Q: What does BEEF-vdW give for rhombohedral Cu₆PtPdCd₂Mg₂ (R3m) (remark: doubtful: it includes the strain energy of another functional's geometry)?
A: The energy of mixing from Mg4PdPtCu6 and Cd4PdPtCu6 in the R-3m structure is -12.24 meV/atom.